PET-OMAD-S (machine-learned potential) run on Zr₃TaSi₂ (space group Fmm2), neutral Si vacancy, 36-atom cell, from the pure elements finished: formation enthalpy = 3.49 eV